| formula | space group | case | method | remark | surface electron affinity [eV] |
|---|---|---|---|---|---|
| Hg5Se3Te2 | #44 | (100) surface plane, slab thickness = 8.9 Å | r2SCAN | doubtful: the cells may differ in a second way, such as a distortion that only some of them made, so their differences needn't come from the stated change | 4.45 |
| BiNa2Rb | #225 | (110) surface plane, slab thickness = 8.5 Å | r2SCAN | - | 3.01 |
| C18H16CdN14O2 | #2 | (01-1) surface plane, terminated by H2N over HN, from the bulk band edges | r²SCAN+rVV10 | - | 2.82 |
| LiB13C2 | #74 | (110) surface plane, terminated by B over C, from the bulk band edges | r2SCAN | - | 2.95 |